crystal & space group & method & remark & result \\
\hline
ZrGa12 & #225 & DFT-PBEsol & - & unit cell volume (Z = 4) 1138 Å³ \\
Zr3Hf5Si8 & Pm & DFT-PBEsol & - & unit cell volume 270.6 Å³; number of formula units Z 1; volume per atom 16.91 Å³ \\
VS & #62 & DFT-HSE06 & - & unit cell volume (8 atoms) 106.7 Å³ \\
Li2PtGa & #216 & DFT-r2SCAN & - & conventional cell volume 219.1 Å³; number of atoms in the cell 16 \\
Cs3Ni2Cl7 & I4/mmm & DFT-PBE & - & cell volume V (Z = 2) 671.0 Å³ \\
CsYHgSe3 & Cmcm & DFT-r2SCAN & - & cell volume (24 atoms) 766.6 Å³ \\
CdZn2Se3 & #156 & PBE+D3 & - & unit cell volume (Z = 1) 148.5 Å³ \\
CuAu2Sb & #47 & DFT-PBEsol & - & unit cell volume (4 atoms) 78.88 Å³ \\
Tl3CO3F & #176 & DFT-r2SCAN & - & cell volume V (Z = 2) 294.0 Å³ \\
SnSi3 & #42 & PET-MAD-S 1.6 (machine-learned potential) & - & cell volume V (16 atoms) 396.2 Å³ \\
TlIn2GaTe4 & #23 & r²SCAN+rVV10 & - & volume of the conventional unit cell 502.2 Å³; number of atoms in the cell 16; volume per atom 31.39 Å³ \\
CaCd & Pnma & optPBE-vdW & - & cell volume (Z = 4) 240.3 Å³ \\
CdSn2Se2Te & #156 & HISS+SOC & - & volume of the conventional unit cell (Z = 1) 171.2 Å³; volume per atom 28.53 Å³ \\
TaC & P63/mmc & DFT-r2SCAN & - & conventional cell volume 133.1 Å³; number of formula units Z 6; volume per atom 11.09 Å³ \\
RbClO3 & R3m & DFT-PBE & - & unit-cell volume (hexagonal axes) 301.8 Å³; number of formula units Z 3 \\
3C-SiC & - & non-SCC DFTB (tight binding) & - & cell volume 84.27 Å³; number of formula units Z 4; volume per atom 10.53 Å³ \\
Nb & - & vdW-DF-cx & - & unit-cell volume (2 atoms) 35.34 Å³; volume per atom 17.67 Å³ \\
Cs3Mg2Cl7 & #139 & DFT-PBE & - & cell volume 726.5 Å³; number of atoms in the cell 24 \\
InGa2PAs2 & #44 & DFT-PBEsol & - & unit-cell volume 287.8 Å³; number of formula units Z 2; volume per atom 23.99 Å³ \\
SrFeOsO6 & #149 & LDA+U & doubtful & cell volume V 118.6 Å³; number of atoms in the cell 9 \\
zinc-blende SnGe & - & PW91 & - & unit cell volume 239.7 Å³; number of formula units Z 4 \\
Ag2MnFe2(PO4)3 & C2/c & r²SCAN+U & - & unit-cell volume (80 atoms) 908.8 Å³ \\
K2TeO3 & #147 & DFT-r2SCAN & - & unit cell volume 241.1 Å³; number of atoms in the cell 12 \\
GaB2N2P & #156 & DFT-PBEsol & - & unit cell volume 58.80 Å³; number of formula units Z 1 \\
Ca3MgO12 & #5 & MACE-MPA-0+D3(BJ) (machine-learned potential) & - & cell volume 371.9 Å³; number of atoms in the cell 32 \\
In2Sb7 & #162 & MACE-MPA-0 (machine-learned potential) & - & cell volume V 263.0 Å³; number of atoms in the cell 9 \\
WS2 & #205 & DFT (LDA) & - & conventional cell volume (12 atoms) 196.8 Å³; volume per atom 16.40 Å³ \\
NaTaO3 & R3c & PET-OMat-S (machine-learned potential) & - & cell volume (hexagonal axes) 366.8 Å³; number of formula units Z 6 \\
La3MgN & #47 & r²SCAN+rVV10 & - & volume of the conventional unit cell 138.7 Å³; number of formula units Z 1 \\
CsAg2NbSe4 & Ama2 & r²SCAN+rVV10 & - & unit-cell volume 975.4 Å³; number of atoms in the cell 32 \\
Cl & I4/m & HSE06+D3 & - & unit cell volume 576.8 Å³; number of atoms in the cell 16; volume per atom 36.05 Å³ \\
FeCo2Al3 & I4/mmm & PET-OMat-S (machine-learned potential) & - & cell volume 279.3 Å³; number of atoms in the cell 24 \\